Task: estimate the PET-OMat-S (machine-learned potential) result for HfZrGe2 (space group Pmc2_1).
Answer: cell volume 150.4 Å³ and number of atoms in the cell 8

Q: What does r2SCAN give for Li5Cu2Ge2 (space group P-3m1)?
A: The unit cell volume is 123.9 Å³ and the number of formula units Z is 1.

Q: What does r²SCAN+U give for K3TlCu2F9 (space group C2)?
A: The volume of the conventional unit cell is 453.6 Å³ and the number of formula units Z is 2.

Task: estimate the r2SCAN result for AlIn3GeO8 (space group Cm).
Answer: unit cell volume 316.7 Å³ and number of formula units Z 2

Q: What does SevenNet-l3i5 (machine-learned potential) give for Na2Si2O5 (sodium disilicate) (space group P4/mmm)?
A: The unit cell volume is 80.36 Å³ and the number of atoms in the cell is 9.

Task: estimate the PET-OMat-S (machine-learned potential) result for CuAgTl2Sn4P8 (space group C2).
Answer: cell volume (32 atoms) 811.8 Å³

Q: What does r²SCAN+rVV10 give for RbLiHgCl4 (space group Ama2)?
A: The unit cell volume (28 atoms) is 793.5 Å³.

Task: estimate the PBEsol result for wolframite InTaO4 (space group P2/c).
Answer: cell volume (Z = 2) 145.3 Å³

Task: estimate the r2SCAN result for Hf2MnAu9 (space group P4/mmm).
Answer: unit cell volume 216.5 Å³ and number of atoms in the cell 12

Q: What does SOGGA give for HfTiN2 (space group I41/amd)?
A: The cell volume V (16 atoms) is 165.8 Å³.

Task: estimate the MACE-MPA-0 (machine-learned potential) result for ZnCdO2 (space group P4/mmm).
Answer: unit-cell volume (4 atoms) 48.23 Å³

Task: estimate the PBE+D3 result for PbSr3F8 (space group C2/m).
Answer: unit cell volume (Z = 2) 411.0 Å³ and volume per atom 17.13 Å³

Task: estimate the r2SCAN result for Sc4O4N (space group R-3m).
Answer: unit cell volume (hexagonal axes) 302.7 Å³ and number of atoms in the cell 27

Task: estimate the LAK result for Li2MgIn (space group Fm-3m).
Answer: unit-cell volume 308.7 Å³ and number of formula units Z 4

Q: What does HISS give for Co2Sn2Si (space group P-3m1)?
A: The conventional cell volume (Z = 1) is 79.80 Å³.

Q: What does MACE-MPA-0 (machine-learned potential) give for Hf4N (space group Cmce)?
A: The unit cell volume is 370.9 Å³, the number of formula units Z is 4 and the volume per atom is 18.55 Å³.

Task: estimate the AM05 result for LiSr2AgSb2 (space group P-6m2).
Answer: volume of the conventional unit cell 165.3 Å³, number of formula units Z 1 and volume per atom 27.55 Å³

Q: What does r2SCAN give for Li3LaBi2 (space group P-3m1)?
A: The unit-cell volume is 147.5 Å³ and the number of formula units Z is 1.

Task: estimate the LDA result for V2Ga (space group I4/mmm).
Answer: unit cell volume 78.24 Å³ and number of atoms in the cell 6

Q: What does PET-OMAD-S (machine-learned potential) give for Ta2AsP (space group Imm2)?
A: The volume of the conventional unit cell is 130.1 Å³ and the number of atoms in the cell is 8.

Task: estimate the r²SCAN+rVV10 result for CsBrF (space group I4/mmm).
Answer: volume of the unit cell 357.1 Å³ and number of atoms in the cell 12

Q: What does r²SCAN+D3(BJ)-ATM give for NbSeS (space group Pm)?
A: The volume of the unit cell is 127.4 Å³ and the number of atoms in the cell is 6.

Task: estimate the PBEsol result for Pb4Sn3Se2Te5 (space group R3m).
Answer: unit cell volume (hexagonal axes, 42 atoms) 1299 Å³ and volume per atom 30.93 Å³

Q: What does MACE-MPA-0 (machine-learned potential) give for SnSiO4 (space group I4_1md)?
A: The unit cell volume (24 atoms) is 247.6 Å³.

Task: estimate the PBE result for HfWC2 (space group Pmm2).
Answer: unit cell volume 46.99 Å³ and number of atoms in the cell 4

Task: estimate the r²SCAN+U result for SrLa3Mn4O12 (space group Im-3m).
Answer: cell volume V (Z = 2) 468.8 Å³

Task: estimate the r2SCAN result for NiAgZn6 (space group P4/mmm).
Answer: unit-cell volume 109.3 Å³ and number of formula units Z 1

Q: What does r2SCAN give for Ni2GaAs (space group Pmn2_1)?
A: The unit-cell volume (Z = 2) is 107.1 Å³.

Q: What does HSE06 give for NaClO3 (sodium chlorate) (space group P2_13)?
A: The volume of the unit cell (Z = 4) is 290.0 Å³ and the volume per atom is 14.50 Å³.

Task: estimate the PBE result for beta-gallium(III) selenide.
Answer: conventional cell volume (20 atoms) 524.2 Å³ and volume per atom 26.21 Å³

Q: What does r²SCAN+rVV10 give for Sc4Te5 (space group I4/m)?
A: The unit cell volume is 491.0 Å³ and the number of atoms in the cell is 18.

Task: estimate the r2SCAN result for LuPd2Al3 (space group P6/mmm).
Answer: unit-cell volume (Z = 3) 309.4 Å³